Computed values

We ran r2SCAN with HSE06 band edges on Nb5Si3 on Si(001), with segregated B (remark: this method failed its lab check) and found that its electron barrier height is 0.40 eV and its hole barrier height is 0.72 eV.
When NbPtSi on 6H-SiC(000-1) is calculated with r2SCAN with HSE06 band edges (remark: this method failed its lab check), the electron barrier height is 0.86 eV and the hole barrier height is 2.05 eV.